DFT results

r²SCAN predicts that tetragonal HfPdAg (space group P4/nmm) has a ΔE<sub>hull</sub> of 0.0 meV/atom, a cohesive energy of 4.93 eV/atom, a density of states at the Fermi energy of 0.30 per eV per atom, a bare Sommerfeld coefficient of 2.13 mJ/(mol K²), a calculated density of 12.31 g/cm^3 and a formation energy with SOC of -0.490 eV/atom. r²SCAN gives ScGa2Si (space group P4/mmm) a ΔE<sub>hull</sub> of 109 meV/atom, a cohesive energy of 3.97 eV/atom, a density of states at the Fermi energy of 0.34 per eV per atom, a bare Sommerfeld coefficient of 3.16 mJ/(mol K²) and a calculated density of 5.31 g/cm^3. r2SCAN+rVV10 gives Tl3CrU2S6 (space group C2/m) a ΔE<sub>hull</sub> of 72 meV/atom, a cohesive energy of 4.58 eV/atom, a density of states at the Fermi energy of 0.21 per eV per atom, a bare Sommerfeld coefficient of 5.9 mJ/(mol K²), a calculated density of 7.37 g/cm^3 and a formation energy with SOC of -1.099 eV/atom. r²SCAN gives Hf2Ni4ZnIn (space group P-3m1) a ΔE<sub>hull</sub> of 44 meV/atom, a cohesive energy of 4.80 eV/atom, a density of states at the Fermi energy of 0.69 per eV per atom, a bare Sommerfeld coefficient of 13.04 mJ/(mol K²), a calculated density of 10.76 g/cm^3 and a formation energy with SOC of -0.405 eV/atom.